DFT results

Nd7O8Te2 (I4mm) | r2SCAN+D4 (remark: 4f moments left out; the magnetic order is undecided) | total spin moment: 0.60 μB/formula unit